Calculated properties

Task: estimate the a learned potential, harmonic, at constant volume, on a structure that the potential relaxed and DFT didn't result for CaMgF₄ (No. 14).
Answer: constant-volume heat capacity C_V at 298 K (MLIP, harmonic approximation) 124.8 J/(mol K)

Q: What does PET-MAD, harmonic, at constant volume, on a structure that the potential relaxed and DFT didn't give for NiAlAsSe (P-3m1)?
A: The constant-volume heat capacity C_V at 298 K (MLIP, harmonic approximation) is 91.2 J/(mol K).

Q: What does a learned potential, harmonic, at constant volume, on a structure that the potential relaxed and DFT didn't give for Hf₂OsBeB (No. 26)?
A: The constant-volume heat capacity C_V at 298 K (MLIP, harmonic approximation) is 101.5 J/(mol K).

Q: What does a learned potential, harmonic, at constant volume, without any electrons' part, on a structure that the potential relaxed and DFT didn't give for Ga₈Si₇CO₂₈ (No. 1)?
A: The constant-volume heat capacity C_V at 298 K (MLIP, harmonic approximation) is 695 J/(mol K).